{"compound": "triclinic InAsO4·H2O", "space_group": "No. 2", "method": "r²SCAN", "effective hole mass along a direction 3 degrees from the crystallographic b axis [mₑ]": 1.9, "hole mass 17° off [101] [mₑ]": 11, "hole mass 15° off [10−1] [mₑ]": 16}
{"compound": "TlPb8O4Br9", "space_group": "P4/n", "method": "r²SCAN+rVV10 shifted to the HSE06 gap", "direct absorption onset at α = 1 μm⁻¹ [eV]": 3.87, "computed absorption onset energy minus bandgap [eV]": 0.17, "direct absorption onset at α = 10 μm⁻¹ [eV]": 4.09, "direct-transition absorption coefficient α(589 nm) [per μm]": 0.00, "ideal solar cell efficiency η (thickness L = 0.5 μm, direct absorption) [%]": 0.3}
{"compound": "tetragonal HfPd5P", "space_group": "No. 123", "method": "r²SCAN", "imaginary dielectric function ε_2 (interband only) at 3 eV": 16, "imaginary dielectric function ε_2 (interband only) at 5 eV": 9.9}
{"compound": "orthorhombic YMgInS4", "space_group": "No. 74", "system": "sulfur-site fluorine, 8i site at (0.24, 0.25, 0.01), under the growth conditions most favorable for the defect", "method": "r²SCAN with HSE06 band edges", "energy of defect formation with the Fermi level at the gap centre [eV]": 0.16}
{"compound": "rhombohedral barium hexafluoroplumbate(IV)", "space_group": "No. 148", "system": "antisite lead on the barium sublattice", "method": "HSE06", "remark": "further charges may be stable", "(+2/0) charge transition level above the VBM [eV]": 1.59, "(+2/0) charge transition level below the CBM [eV]": 3.77}
{"compound": "tetragonal NbCrPt6", "space_group": "No. 123", "method": "r²SCAN", "heat of formation [eV atom⁻¹]": -0.55}
{"compound": "rhombohedral Cs3Sc2Cl9", "space_group": "No. 167", "method": "r²SCAN+rVV10", "basal-plane hole effective mass [mₑ]": 3.0, "hole eff. mass (c direction) [mₑ]": 2.8}
{"compound": "BaMgNiF6", "space_group": "P-31c", "system": "(10-11) surface, ending in F over Ba and, on the other side, ending in F over Ni and F", "method": "r²SCAN+U", "average surface energy [J/m^2]": 0.66, "height of occupied surface states above the valence-band maximum (VBM) [eV]": 0.14, "unoccupied surface-state depth (E_c − E_ss) [eV]": 1.36, "mean tensile surface stress averaged over in-plane directions [N/m]": 0.2}
{"compound": "orthorhombic Ca2ZnP2", "space_group": "No. 36", "method": "r²SCAN", "K/G": 1.54, "longitudinal wave speed c_L [km/s]": 5.91, "speed of sound (transverse waves) [km/s]": 3.48, "mean acoustic wave velocity [km/s]": 3.86, "Debye temp. [K]": 410, "minimum lattice thermal conductivity [W/m·K]": 0.91}
{"compound": "monoclinic zirconium chloride", "space_group": "No. 13", "method": "optB86b-vdW", "heat of formation [eV atom⁻¹]": -2.02, "experimental value": "formation enthalpy -980.52 kJ/mol (polycrystal, 298.15 K, chlorination calorimetry)"}
{"compound": "trigonal Sr3AlV2O9", "space_group": "No. 164", "method": "r²SCAN+U", "Al 3p orbital occupancy per atom": 0.6, "Al 3p-band center vs. E_F (occupied states) [eV]": -5.76, "V 3d orbital occupancy per atom": 2.9, "V 3d-band center vs. E_F (occupied states) [eV]": -4.85, "O 2p orbital occupancy per atom": 5.1, "O 2p-band center vs. E_F (occupied states) [eV]": -4.03}
{"compound": "triclinic antimony thiophosphate", "space_group": "No. 2", "system": "antisite antimony on the sulfur sublattice, lattice site 2i, frac. coords [0.2, 0.87, 0.75]", "method": "r²SCAN+rVV10 with HSE06 band edges", "zero-phonon energy for electron capture at a centre of charge 0 [eV]": 1.49, "reorganisation energy λ for electron capture by a centre of charge 0 [eV]": 0.60, "mean phonon energy of the q → q − 1 electron-capture transition with q = 0 [meV]": 23, "S (Huang–Rhys, lower bound) for e⁻ capture at q = 0": 25.6, "classical energy barrier to non-radiative electron capture by the defect in charge state 0 [eV]": 0.33, "peak emission energy E_em for electron capture at charge 0 (if radiative) [eV]": 0.89}
{"compound": "tetragonal ordered MgTe0.5S0.5", "space_group": "No. 122", "method": "r²SCAN+rVV10 shifted to the HSE06 gap", "index of refraction at 589 nm for light polarized perpendicular to the c-axis": 2.28, "n_c(589 nm)": 2.27}
{"compound": "tetragonal MgHfIr2", "space_group": "No. 123", "system": "Ir-193 Mossbauer data", "method": "r²SCAN", "isomer shift at Ir nuclei with respect to a metallic Ir absorber [mm/s]": 0.43}
{"compound": "orthorhombic Sc4Pt7Si2", "space_group": "No. 55", "method": "r²SCAN", "density of states at the Fermi level with spin-orbit coupling [per eV per atom]": 0.39, "cohesive energy including spin-orbit coupling [eV atom⁻¹]": 5.96}
{"compound": "triclinic CsHSeO3", "space_group": "No. 2", "method": "r²SCAN", "H quadrupolar coupling constant C_Q (absolute value) [MHz]": 0.198, "highest nuclear quadrupole resonance frequency of hydrogen [MHz]": 0.155, "V_zz at the Se nucleus [×10²¹ V/m²]": -38.2, "EFG asymmetry parameter η at the Se site": 0.49}
{"compound": "orthorhombic TaCo2B3", "space_group": "No. 62", "method": "r²SCAN", "total magnetic moment per atom [Bohr magnetons per atom]": 0.29}
{"compound": "monoclinic ordered Mg0.5Cd0.5Te0.75Se0.25", "space_group": "No. 5", "method": "r²SCAN+rVV10", "upper limit of the phonon spectrum [1/cm]": 294, "highest longitudinal-optic mode frequency at the Brillouin zone centre [1/cm]": 294, "first moment of the normalized phonon density of states [1/cm]": 137, "Debye temperature from the mean phonon frequency [K]": 263, "maximum phonon gap width Δω_max [1/cm]": 63, "zero-point vibrational energy [meV atom⁻¹]": 25.5}
{"compound": "indium monoarsenide", "system": "indium-site strontium", "method": "r²SCAN+rVV10 with HSE06 band edges", "unpaired electron count at charge 0": 1, "unpaired electron count at charge -1": 0.00}
{"compound": "monoclinic TiNb5C4", "space_group": "No. 12", "method": "r²SCAN", "T_c assuming an effective Coulomb repulsion μ* of 0.10 [K]": 0.45, "T_c assuming an effective Coulomb repulsion μ* of 0.16 [K]": 0.00}
{"compound": "P-3m1 Ac2O3 (0001)/P-3m1 CaCd2Sb2 (0001) interface", "method": "r²SCAN+rVV10 with HSE06 band edges", "valence band offset (Ac2O3 relative to CaCd2Sb2) [eV]": -2.50, "conduction band offset (Ac2O3 relative to CaCd2Sb2) [eV]": 1.81}
{"compound": "orthorhombic Na2NiBr4", "space_group": "No. 65", "method": "HSE06", "highest Ni on-site moment magnitude within atom-centered spheres [μB]": 1.67}
{"compound": "cubic ordered K0.25Na0.75MgH3", "space_group": "No. 204", "method": "r²SCAN", "bulk modulus K [GPa]": 40}
{"compound": "chalcopyrite CuBSe2", "space_group": "I-42d", "system": "(102) surface", "method": "r²SCAN", "specific surface energy [J/m^2]": 0.38}
{"compound": "Ba5Se4S", "space_group": "Immm", "system": "N on S's site", "method": "HSE06", "(0/-1) charge transition level above the VBM [eV]": 1.87, "(0/-1) charge transition level below the CBM [eV]": 0.97}
{"compound": "hexagonal CuAuAl2O4", "space_group": "No. 187", "method": "r²SCAN", "remark": "signs depend on the cell's orientation", "electronic EO coefficient r22^el [pm/V]": -0.01}
{"compound": "monoclinic Ag4TeO5", "space_group": "No. 15", "method": "r²SCAN", "ΔE_hull [meV atom⁻¹]": 10, "cohesive energy [eV atom⁻¹]": 3.34, "volumetric mass density [g cm⁻³]": 7.75, "E_form (SOC) [eV atom⁻¹]": -0.531}
{"compound": "orthorhombic Sc2S2Se", "space_group": "No. 71", "method": "PBEsol", "lowest zone-center optical phonon frequency (negative if imaginary) [1/cm]": 69.56, "average electronic part of the relative permittivity": 9.290, "zero-frequency electronic refractive index (directional average)": 3.048}
{"compound": "orthorhombic Cs2CdSn", "space_group": "No. 63", "method": "r²SCAN", "d_NN(Cd–Sn) [Å]": 2.77, "Cs–Cs nearest-neighbor distance [Å]": 4.05}
{"compound": "tetragonal Sr2Rh4ZnGe3", "space_group": "No. 115", "method": "r²SCAN", "bulk modulus K [GPa]": 117}
{"compound": "hexagonal ordered ScZr4.5Ti0.5B12", "space_group": "No. 191", "method": "r²SCAN", "volumetric mass density [g cm⁻³]": 5.56, "signed distance to the hull of all other phases (positive above) [meV atom⁻¹]": 6, "cohesive energy [eV atom⁻¹]": 6.95, "density of states at the Fermi level [per eV per atom]": 0.11}
{"compound": "(111) cubic Mo3Al2C surface", "space_group": "No. 213", "system": "terminated by Mo3C over Al and, on the other side, terminated by Al over 3 Al", "method": "r²SCAN", "average surface energy [J/m^2]": 2.32, "mean tensile surface stress averaged over in-plane directions [N/m]": 1.6}